Calculated properties

[GGA-PBE] SiC (silicon carbide) (space group Cm): cell volume (Z = 6) = 127.6 Å³
[r2SCAN+SOC] LuTiSn (space group P4/nmm): cell volume = 137.2 Å³, number of atoms in the cell = 6